Computed values

Q: What does HSE06 give for Cu2CdZn3Ga2S8 (P1)?
A: The largest eigenvalue of the κ_l tensor at 300 K (HSE06 + BTE) is 8.74 W/(m K).

Task: estimate the HSE06 result for Ga3AlO6 (R-3).
Answer: largest eigenvalue of the κ_l tensor at 300 K (HSE06 + BTE) 14.15 W/(m K)

Q: What does HSE06 give for AgZn2GaSe4 (I-42m)?
A: The largest eigenvalue of the κ_l tensor at 300 K (HSE06 + BTE) is 3.66 W/(m K).

Task: estimate the HSE06 result for YScB2N4 (R-3m) (temperature: 300).
Answer: largest eigenvalue of the κ_l tensor at 300 K (HSE06 + BTE) 27.00 W/(m K), average lattice thermal conductivity without isotope scattering at 300 K from the Boltzmann transport equation using HSE06 22.69 W/(m K), fraction of the scattering of heat-carrying phonons arising from four-phonon (4ph) processes in an HSE06 Boltzmann transport calculation at 300 K 7.9 %, phonon MFP at 50% of cumulative κ_L at 300 K from the HSE06 Boltzmann transport equation 74.3 nm, aa component of the lattice thermal conductivity tensor at 300 K (phonon Boltzmann equation, DFT-HSE06) 20.43 W/(m K) and HSE06 phonon thermal conductivity in the b direction at 300 K from Boltzmann transport theory 20.43 W/(m K)

Task: estimate the HSE06 result for rhombohedral aluminium carbide (R-3m) (temperature: 300).
Answer: largest eigenvalue of the κ_l tensor at 300 K (HSE06 + BTE) 29.56 W/(m K), average lattice thermal conductivity without isotope scattering at 300 K from the Boltzmann transport equation using HSE06 29.38 W/(m K), fraction of the scattering of heat-carrying phonons arising from four-phonon (4ph) processes in an HSE06 Boltzmann transport calculation at 300 K 4.0 %, phonon MFP at 50% of cumulative κ_L at 300 K from the HSE06 Boltzmann transport equation 55.8 nm, aa component of the lattice thermal conductivity tensor at 300 K (phonon Boltzmann equation, DFT-HSE06) 29.56 W/(m K) and HSE06 phonon thermal conductivity in the b direction at 300 K from Boltzmann transport theory 29.56 W/(m K)

Task: estimate the HSE06 result for Be3TeSe2 (Cc) (temperature: 300).
Answer: largest eigenvalue of the κ_l tensor at 300 K (HSE06 + BTE) 45.24 W/(m K), average lattice thermal conductivity without isotope scattering at 300 K from the Boltzmann transport equation using HSE06 68.43 W/(m K), fraction of the scattering of heat-carrying phonons arising from four-phonon (4ph) processes in an HSE06 Boltzmann transport calculation at 300 K 5.3 %, phonon MFP at 50% of cumulative κ_L at 300 K from the HSE06 Boltzmann transport equation 221.4 nm, aa component of the lattice thermal conductivity tensor at 300 K (phonon Boltzmann equation, DFT-HSE06) 44.16 W/(m K) and HSE06 phonon thermal conductivity in the b direction at 300 K from Boltzmann transport theory 39.10 W/(m K)

Task: estimate the HSE06 result for SnSi4 (R-3m) (temperature: 300).
Answer: largest eigenvalue of the κ_l tensor at 300 K (HSE06 + BTE) 51.76 W/(m K), average lattice thermal conductivity without isotope scattering at 300 K from the Boltzmann transport equation using HSE06 44.68 W/(m K), fraction of the scattering of heat-carrying phonons arising from four-phonon (4ph) processes in an HSE06 Boltzmann transport calculation at 300 K 9.0 %, phonon MFP at 50% of cumulative κ_L at 300 K from the HSE06 Boltzmann transport equation 127.1 nm, aa component of the lattice thermal conductivity tensor at 300 K (phonon Boltzmann equation, DFT-HSE06) 51.76 W/(m K) and HSE06 phonon thermal conductivity in the b direction at 300 K from Boltzmann transport theory 51.76 W/(m K)